- TlCuZrS3 [Cmcm]: DFT-r2SCAN electron effective mass mn* (density of states) 1.4 m₀, 300 K effective density of conduction-band states NC 4.1e+19 cm⁻³, gap to the next-higher conduction band 0.00 eV, hole effective mass 0.74 m₀, hole DOS effective mass 1.8 m₀, NV (300 K) 6e+19 cm⁻³
- Sr(IO3)2 [P-1]: DFT-r2SCAN electron effective mass mn* (density of states) 3.6 m₀, 300 K effective density of conduction-band states NC 1.7e+20 cm⁻³, gap to the next-higher conduction band 0.00 eV, hole effective mass 7.9 m₀, hole DOS effective mass 9.6 m₀, NV (300 K) 7.4e+20 cm⁻³
- Cs2RuF8 [C2/m]: DFT-r2SCAN electron effective mass mn* (density of states) 25 m₀, 300 K effective density of conduction-band states NC 3.1e+21 cm⁻³, energy distance to the next-lowest conduction band with the same spin orientation 0.00 eV, opposite-spin CB edge relative to the overall CB minimum 2.11 eV, hole DOS effective mass 22 m₀, NV (300 K) 2.6e+21 cm⁻³
- Mn2ScTaO6 [P2_1/c]: r2SCAN+U electron effective mass mn* (density of states) 1.3 m₀, 300 K effective density of conduction-band states NC 3.6e+19 cm⁻³, energy distance to the next-lowest conduction band with the same spin orientation 0.20 eV, hole effective mass 4.5 m₀, hole DOS effective mass 4.6 m₀, NV (300 K) 2.4e+20 cm⁻³
- RbAg2AsS4 [I-42m]: r2SCAN+rVV10 electron effective mass mn* (density of states) 0.26 m₀, 300 K effective density of conduction-band states NC 3.4e+18 cm⁻³, gap to the next-higher conduction band 1.94 eV, hole effective mass 0.62 m₀, hole DOS effective mass 0.61 m₀, NV (300 K) 1.2e+19 cm⁻³
- Zn2TeS [Cm]: DFT-r2SCAN electron effective mass mn* (density of states) 0.16 m₀, 300 K effective density of conduction-band states NC 1.6e+18 cm⁻³, gap to the next-higher conduction band 0.59 eV, hole effective mass 0.42 m₀, hole DOS effective mass 1.4 m₀, NV (300 K) 4.1e+19 cm⁻³
- Cs2Rb3NaCl6 [C2/m]: r2SCAN+rVV10 electron effective mass mn* (density of states) 0.43 m₀, 300 K effective density of conduction-band states NC 7.2e+18 cm⁻³, gap to the next-higher conduction band 1.49 eV, hole effective mass 11 m₀, hole DOS effective mass 17 m₀, NV (300 K) 1.7e+21 cm⁻³
- Ag2HgSeBr2 [Cmc21]: r2SCAN+rVV10 electron effective mass mn* (density of states) 0.29 m₀, 300 K effective density of conduction-band states NC 3.9e+18 cm⁻³, gap to the next-higher conduction band 0.51 eV, hole effective mass 1.7 m₀, hole DOS effective mass 3.8 m₀, NV (300 K) 1.9e+20 cm⁻³
- Cs2GeSe2S [C2/m]: r2SCAN+rVV10 electron effective mass mn* (density of states) 2.2 m₀, 300 K effective density of conduction-band states NC 8.2e+19 cm⁻³, gap to the next-higher conduction band 0.32 eV, hole effective mass 2.3 m₀, hole DOS effective mass 2.8 m₀, NV (300 K) 1.2e+20 cm⁻³
- Ga8As7P [F-43m]: DFT-r2SCAN electron effective mass mn* (density of states) 0.066 m₀, 300 K effective density of conduction-band states NC 4.3e+17 cm⁻³, gap to the next-higher conduction band 0.22 eV, hole effective mass 0.37 m₀, hole DOS effective mass 1.2 m₀, NV (300 K) 3.5e+19 cm⁻³
- C12H16FeN6O2S2 [P-1]: r2SCAN+rVV10 electron effective mass mn* (density of states) 4.5 m₀, 300 K effective density of conduction-band states NC 2.4e+20 cm⁻³, gap to the next-higher conduction band 0.59 eV, hole DOS effective mass 19 m₀, NV (300 K) 2.1e+21 cm⁻³, VB1–VB2 splitting 0.12 eV
- C2H14Cl2CuN10O14 [P-1]: r2SCAN+rVV10 electron effective mass mn* (density of states) 16 m₀, 300 K effective density of conduction-band states NC 1.6e+21 cm⁻³, energy distance to the next-lowest conduction band with the same spin orientation 1.11 eV, opposite-spin CB edge relative to the overall CB minimum 1.12 eV, hole DOS effective mass 14 m₀, NV (300 K) 1.3e+21 cm⁻³
- Rb3MgCl5 [I4/mcm]: r2SCAN+rVV10 electron effective mass mn* (density of states) 0.41 m₀, 300 K effective density of conduction-band states NC 6.7e+18 cm⁻³, gap to the next-higher conduction band 1.76 eV, hole effective mass 6.2 m₀, hole DOS effective mass 8.1 m₀, NV (300 K) 5.8e+20 cm⁻³
- Rb2YbMgBi2 [P-4m2]: r2SCAN+rVV10 electron effective mass mn* (density of states) 0.50 m₀, 300 K effective density of conduction-band states NC 8.8e+18 cm⁻³, gap to the next-higher conduction band 0.59 eV, VB1–VB2 splitting 0.00 eV
- SrYCuTe3 [P2_1/m]: r2SCAN+rVV10 electron effective mass mn* (density of states) 0.81 m₀, 300 K effective density of conduction-band states NC 1.8e+19 cm⁻³, gap to the next-higher conduction band 0.47 eV, hole effective mass 0.74 m₀, hole DOS effective mass 1.9 m₀, NV (300 K) 6.6e+19 cm⁻³
- K2TlGa3F12 [R-3m]: DFT-r2SCAN electron effective mass mn* (density of states) 2.7 m₀, 300 K effective density of conduction-band states NC 1.1e+20 cm⁻³, gap to the next-higher conduction band 1.65 eV, hole effective mass 7.0 m₀, hole DOS effective mass 16 m₀, NV (300 K) 1.6e+21 cm⁻³